- V₄GaC₂Sb (#187): r2SCAN magnetic moment 0.12 μB per atom
- zirconium silver antimonide Zr₆AgSb₂ (#189): r2SCAN states at the Fermi level per eV per atom of its element (Zr 4d) 0.98, states at the Fermi level per eV per atom of its element (Ag 4d) 0.13, states at the Fermi level per eV per atom of its element (Sb 5s) 0.007, states at the Fermi level per eV per atom of its element (Sb 5p) 0.090